DFT results

Calculations on CPRu2Tb [Cmcm] with r2SCAN meta-GGA yield a superconducting transition temperature for μ* = 0.10 without 4f moments of 0.11 K and a superconducting transition temperature for μ* = 0.16 without 4f moments of 0.00 K.